{"formula": "Ga5B3Sb8", "sg": "R3m", "xc": "PET-MAD-S 1.6 (machine-learned potential)", "unit-cell volume (hexagonal axes) [Å³]": 1181, "number of atoms in the cell": 48}
{"formula": "β-Ag2Te", "xc": "PET-MAD-S 1.6 (machine-learned potential)", "unit cell volume (Z = 4) [Å³]": 277.4}
{"formula": "B2 CuSc", "sg": "Pm-3m", "xc": "DFT-LDA", "conventional cell volume (2 atoms) [Å³]": 31.35, "volume per atom [Å³]": 15.67}
{"formula": "LaIBr2", "sg": "Cmc2_1", "xc": "HSE06+D3(BJ)", "cell volume (16 atoms) [Å³]": 521.3}
{"formula": "RbTlTe", "sg": "Pnma", "xc": "r²SCAN+rVV10", "cell volume (Z = 4) [Å³]": 469.6}
{"formula": "NaInI2O6", "sg": "Pc", "xc": "DFT (PBEsol)", "remark": "doubtful: the cell's symmetry or starting geometry may have kept it from a lower structure", "unit-cell volume (Z = 2) [Å³]": 429.8}
{"formula": "ordered Hf0.75Zr0.25O2", "sg": "Immm", "xc": "DFT (PBE)", "cell volume V (24 atoms) [Å³]": 306.9}
{"formula": "YSc2InP", "sg": "P4/mmm", "xc": "DFT-LDA", "unit cell volume (5 atoms) [Å³]": 118.4}
{"formula": "Cs2AgBiBr6", "sg": "Fm-3m", "xc": "LAK", "volume of the unit cell [Å³]": 1505, "number of atoms in the cell": 40, "volume per atom [Å³]": 37.64}
{"formula": "Nb3PTe3", "sg": "P6_3/m", "xc": "r2SCAN meta-GGA", "cell volume (14 atoms) [Å³]": 332.4}
{"formula": "Ru2MoAl7Co", "sg": "Cm", "xc": "HISS", "volume of the conventional unit cell (Z = 2) [Å³]": 306.3}
{"formula": "NaLiAg2HfS4", "sg": "P-42m", "xc": "MACE-MPA-0 (machine-learned potential)", "unit cell volume (9 atoms) [Å³]": 230.5}
{"formula": "Zn10SSe8Te", "sg": "Cm", "xc": "DFT (PBEsol)", "cell volume [Å³]": 903.8, "number of formula units Z": 2}
{"formula": "Co3Al2Si", "sg": "P4/mmm", "xc": "HSE12", "remark": "doubtful", "unit cell volume (6 atoms) [Å³]": 66.75}
{"formula": "rock-salt EuS", "sg": "Fm-3m", "xc": "revPBE", "volume of the conventional unit cell (8 atoms) [Å³]": 207.7, "volume per atom [Å³]": 25.96}
{"formula": "Fe2VSn", "sg": "I4/mmm", "xc": "DFT (PBE)", "unit-cell volume (Z = 2) [Å³]": 108.8}
{"formula": "ZnSn", "sg": "C2/m", "xc": "r2SCAN meta-GGA", "cell volume V [Å³]": 86.93, "number of atoms in the cell": 4, "volume per atom [Å³]": 21.73}
{"formula": "fcc Ag", "xc": "DFT-LDA", "unit cell volume (4 atoms) [Å³]": 64.12}
{"formula": "Ba3SrV2O8", "sg": "Amm2", "xc": "DFT (PBEsol)", "cell volume V (28 atoms) [Å³]": 393.5, "volume per atom [Å³]": 14.06}
{"formula": "ordered Ga0.2Al0.8Sb", "sg": "R3m", "xc": "r2SCAN meta-GGA", "cell volume V (hexagonal axes) [Å³]": 880.4, "number of atoms in the cell": 30}
{"formula": "MgGeAl2In2O8", "sg": "Cm", "xc": "r2SCAN meta-GGA", "unit cell volume (Z = 2) [Å³]": 319.5}
{"formula": "Ca2PtO4", "sg": "Cmmm", "xc": "DFT (PBEsol)", "unit cell volume [Å³]": 199.0, "number of formula units Z": 2}
{"formula": "CaFeSb2O6", "sg": "R3", "xc": "r2SCAN meta-GGA", "remark": "doubtful: the cell isn't fully relaxed", "unit cell volume (hexagonal axes) [Å³]": 412.1, "number of atoms in the cell": 30, "volume per atom [Å³]": 13.74}
{"formula": "Li4NbSe2Cl3", "sg": "P63/mmc", "xc": "r²SCAN+rVV10", "unit cell volume [Å³]": 338.4, "number of formula units Z": 2, "volume per atom [Å³]": 16.92}